DFT results

Al$_4$AuLaSi$_2$ (R$\bar{3}$m) by r²SCAN => stiffness coefficient c$_{11}$ 171 GPa, stiffness coefficient c$_{12}$ 56.9 GPa, stiffness coefficient c$_{13}$ 50.1 GPa, stiffness coefficient c$_{33}$ 163 GPa, stiffness coefficient c$_{44}$ 49.3 GPa, stiffness coefficient c$_{14}$ 13.7 GPa
InLaGe$_2$ (P4/mmm) by r²SCAN => stiffness coefficient c$_{11}$ 105 GPa, stiffness coefficient c$_{12}$ 49.7 GPa, stiffness coefficient c$_{13}$ 44.4 GPa, stiffness coefficient c$_{33}$ 118 GPa, stiffness coefficient c$_{44}$ 41.5 GPa, stiffness coefficient c$_{66}$ 39.5 GPa
WCrAlO$_6$ (P$\bar{3}$1c) by r2SCAN+U => stiffness coefficient c$_{11}$ 423 GPa, stiffness coefficient c$_{12}$ 156 GPa, stiffness coefficient c$_{13}$ 127 GPa, stiffness coefficient c$_{33}$ 284 GPa, stiffness coefficient c$_{44}$ 133 GPa, stiffness coefficient c$_{15}$ 9.6 GPa
AuBiOS (P2$_1$) by r²SCAN => stiffness coefficient c$_{44}$ 2.6 GPa, stiffness coefficient c$_{55}$ 5.1 GPa, stiffness coefficient c$_{66}$ 22.5 GPa, stiffness coefficient c$_{15}$ -1.9 GPa, stiffness coefficient c$_{25}$ -2.6 GPa, stiffness coefficient c$_{35}$ -2.3 GPa